Simulation summary

1. BiVMoO7 in P-1: r2SCAN+rVV10 conventional cell volume 505.2 Å³, number of formula units Z 4, volume per atom 12.63 Å³
2. HfSn₂SSe₅ in P3m1, #156: r2SCAN+rVV10 volume of the conventional unit cell (9 atoms) 229.9 Å³
3. Co₆Mg₃AlSi₂ in Immm, #71: HSE06 hybrid DFT conventional cell volume 271.9 Å³, number of atoms in the cell 24, volume per atom 11.33 Å³
4. cesium uranate in Cmmm, #65: SG4 volume of the unit cell 368.9 Å³, number of atoms in the cell 14
5. K2AlGaTe4 in I-42m: BEEF-vdW volume of the unit cell (16 atoms) 547.8 Å³, volume per atom 34.24 Å³
6. C₂HN₃ in Cc, #9: r2SCAN meta-GGA conventional cell volume (24 atoms) 134.2 Å³
7. Ga3Al2P4As in Imm2: DFT (PBE) unit-cell volume (20 atoms) 427.8 Å³, volume per atom 21.39 Å³
8. W₅TaAl₂ in P4̄m2, #115: r2SCAN+SOC cell volume 125.2 Å³, number of atoms in the cell 8
9. Fr2PtO2 in I4/mmm: r2SCAN+rVV10 cell volume V (Z = 2) 284.5 Å³
10. Li₂CrCoP₂ in P4̄m2, #115: PET-OMat-S (machine-learned potential) volume of the unit cell 83.11 Å³, number of formula units Z 1, volume per atom 13.85 Å³
11. Ge₃SiO₈ in P2/m, #10: SevenNet-l3i5 (machine-learned potential) volume of the unit cell 111.1 Å³, number of formula units Z 1
12. Ti2TaC2 in C2/c: r2SCAN meta-GGA conventional cell volume (20 atoms) 249.2 Å³
13. CaZn5 in P6/mmm: DFT (PBEsol) volume of the unit cell 100.9 Å³, number of atoms in the cell 6
14. LuSeF in Pmmn, #59: r2SCAN+rVV10 volume of the conventional unit cell 134.9 Å³, number of formula units Z 2
15. Ga₂SnTe₃ in R3m, #160: r2SCAN meta-GGA unit cell volume (hexagonal axes) 619.2 Å³, number of formula units Z 3
16. ZnGaN₂ in R3m, #160: r2SCAN meta-GGA volume of the unit cell (hexagonal axes) 867.6 Å³, number of formula units Z 18